DFT results

## Bi2Li5Cs in #156
r²SCAN results
cell volume: 232.3 Å³
number of formula units Z: 1

## Co2Sc in #227
r²SCAN results
remark: doubtful
cell volume (24 atoms): 327.3 Å³
volume per atom: 13.64 Å³

## Mg2CdZnO4 in P3m1
PBEsol results
cell volume (8 atoms): 103.2 Å³
volume per atom: 12.90 Å³

## Ir6Dy5Sb6 in #229
PBE results
cell volume: 717.4 Å³
number of formula units Z: 2
volume per atom: 21.10 Å³

## BaCu2As4 in Fddd
r²SCAN results
cell volume: 1247 Å³
number of atoms in the cell: 56

## KBa4Ti5O14F in P4/mmm
r²SCAN results
cell volume (Z = 1): 316.5 Å³

## spinel Cr2CdSe4 in #227
PBE results
cell volume: 1282 Å³
number of formula units Z: 8

## Sc2SiSe in #141
HSEsol results
cell volume (16 atoms): 317.6 Å³

## KScSn2O6 in Amm2
PBEsol results
cell volume (Z = 2): 264.2 Å³

## BeCd5S3Se3 in #156
r²SCAN results
cell volume: 303.6 Å³
number of atoms in the cell: 12

## RuI3 in #189
r²SCAN results
cell volume: 288.3 Å³
number of atoms in the cell: 8
volume per atom: 36.04 Å³

## AlAuTe2 in #164
r²SCAN results
cell volume (Z = 1): 98.18 Å³

## AuScBaSe3 in #11
PET-OMAD-S (machine-learned potential) results
cell volume (12 atoms): 298.7 Å³
volume per atom: 24.89 Å³

## SrNaBr3 in #161
r²SCAN results
cell volume (hexagonal axes): 1015 Å³
number of atoms in the cell: 30
volume per atom: 33.82 Å³

## PdGd in #63
revPBE+D3 results
cell volume: 173.8 Å³
number of formula units Z: 4
volume per atom: 21.73 Å³

## Al2PdLi in #225
PBE results
cell volume (Z = 4): 230.4 Å³
volume per atom: 14.40 Å³